Formula  Symmetry  Method  Result
Cs2MnAl(CN)6  Fm-3m  r²SCAN+rVV10  volume of the unit cell 1012 Å³; number of atoms in the cell 64
Pt4Ni5  I4/m  DFT-PBEsol  volume of the unit cell (Z = 2) 230.8 Å³; volume per atom 12.82 Å³
dichlorophosphazene (PNCl2)  Cmc2_1  HSE06+D3  volume of the unit cell 387.1 Å³; number of formula units Z 4
TaSn3S5Te3  P3m1  r²SCAN+D3(BJ)  volume of the unit cell (12 atoms) 295.5 Å³
Ti4Fe  I4/m  DFT-HSE06  volume of the unit cell (10 atoms) 152.9 Å³
silver zinc tin sulfide (Ag2ZnSnS4)  C222_1  DFT-r2SCAN  volume of the unit cell 770.2 Å³; number of atoms in the cell 32
MgTe  F-43m  optB86b-vdW  volume of the unit cell 270.1 Å³; number of atoms in the cell 8
4H-germanium  -  PET-MAD-S 1.6 (machine-learned potential)  volume of the unit cell 184.2 Å³; number of atoms in the cell 8
trichromium silicide (Cr3Si)  Pm-3n  DFT-PBEsol  volume of the unit cell 88.96 Å³; number of formula units Z 2
In2AlN3  Immm  CHGNet 0.3.0 (machine-learned potential)  volume of the unit cell 138.7 Å³; number of formula units Z 2; volume per atom 11.56 Å³
CuGaAl  Fmmm  DFT-PBEsol  volume of the unit cell (24 atoms) 352.0 Å³
PbCdSn2S4  I4/mmm  DFT-PBEsol  volume of the unit cell (Z = 2) 371.3 Å³; volume per atom 23.21 Å³
Li3PSeS3  Cm  PBE+D4  volume of the unit cell 316.5 Å³; number of formula units Z 2
Mo2S3Se  Imm2  rev-vdW-DF2  volume of the unit cell 444.4 Å³; number of atoms in the cell 24; volume per atom 18.52 Å³
In4P3Sb  Amm2  DFT (LDA)  volume of the unit cell 433.8 Å³; number of atoms in the cell 16
K2Li3InTe4  Ibam  HSEsol  volume of the unit cell (40 atoms) 1204 Å³
rock-salt magnesium sulfide  -  DFT-r2SCAN  volume of the unit cell (8 atoms) 140.2 Å³
MgCdO2  P-4m2  SCAN  volume of the unit cell 55.38 Å³; number of formula units Z 1
Y4ZnAl3  P4/mmm  DFT-r2SCAN  volume of the unit cell 185.8 Å³; number of atoms in the cell 8
Cs4AlSbCl12  P4/mmm  r²SCAN+rVV10  volume of the unit cell (Z = 1) 529.9 Å³; volume per atom 29.44 Å³
beta-tin  -  DFT-PBE  volume of the unit cell (4 atoms) 112.7 Å³
CdSiPAs  Cc  DFT-HSE06  volume of the unit cell (Z = 4) 360.6 Å³
NdFe4P4  I4/m  DFT-PBE  volume of the unit cell (18 atoms) 251.6 Å³; volume per atom 13.98 Å³
Sr4Ru2CoNiSi4  Aem2  MACE-MPA-0 (machine-learned potential)  volume of the unit cell (Z = 4) 1144 Å³
Ca2Au  I4/mmm  TM  volume of the unit cell (6 atoms) 172.1 Å³
Co2PdPtGe2  P4mm  DFT-r2SCAN  volume of the unit cell 82.32 Å³; number of atoms in the cell 6; volume per atom 13.72 Å³
Y2MnIr2Al9  Cmcm  DFT-PBE  volume of the unit cell 943.0 Å³; number of atoms in the cell 56; volume per atom 16.84 Å³
LiInSnO4  Imma  r²SCAN+rVV10  volume of the unit cell 352.5 Å³; number of formula units Z 4; volume per atom 12.59 Å³
BaCu2P2  P4/nmm  DFT-PBEsol  volume of the unit cell (Z = 2) 174.3 Å³
RhAlF6  R-3  DFT-HSE06  volume of the unit cell (hexagonal axes, 24 atoms) 278.2 Å³
TiTa2NbC4  P2/m  DFT-r2SCAN  volume of the unit cell (Z = 1) 87.36 Å³; volume per atom 10.92 Å³
C  Fd-3m  PET-OMAD-S (machine-learned potential)  volume of the unit cell 44.91 Å³; number of atoms in the cell 8; volume per atom 5.613 Å³